Calculations on ordered In0.375Ga0.625As in Amm2 with LDA yield a unit-cell volume of 770.7 Å³ and a number of atoms in the cell of 32.
With MACE-MPA-0 (machine-learned potential), we obtain for Ag2PbTiO4 in I-4m2 a unit-cell volume (16 atoms) of 228.9 Å³.
With r2SCAN, we obtain for LaNbO4 in I41/a a unit-cell volume of 339.8 Å³, a number of atoms in the cell of 24 and a volume per atom of 14.16 Å³.
With r²SCAN+D4, we obtain for Si3I3Cl5 in P1 a unit-cell volume of 393.0 Å³ and a number of formula units Z of 1.
Calculations on Ni4Mn3Cu in Fmm2 with PET-OMat-S (machine-learned potential) yield a unit-cell volume of 378.8 Å³ and a number of atoms in the cell of 32.
With r²SCAN+U+rVV10, we obtain for C10H22MnN4O16P4 in P-1 a unit-cell volume of 521.6 Å³ and a number of atoms in the cell of 57.
With r2SCAN, we obtain for BaRuI6 in P-1 a unit-cell volume (64 atoms) of 2782 Å³.
With MACE-MPA-0 (machine-learned potential), we obtain for RbCuC2 in P4/mmm a unit-cell volume (Z = 1) of 98.50 Å³ and a volume per atom of 24.62 Å³.
With PBEsol, we obtain for Zr4CN3 in R-3m a unit-cell volume (hexagonal axes, 24 atoms) of 289.4 Å³.
With PET-OMat-S (machine-learned potential), we obtain for In2ScAlAs4 in P3m1 a unit-cell volume of 223.0 Å³ and a number of atoms in the cell of 8.
With MACE-MPA-0 (machine-learned potential), we obtain for germanium dihydride in Pnma (remark: doubtful: it relaxed to a cell whose proportions differ from the given one's by over 8%) a unit-cell volume of 171.5 Å³ and a number of atoms in the cell of 12.
Calculations on CsNiHfS3 in Cmcm with r2SCAN yield a unit-cell volume (Z = 4) of 562.8 Å³.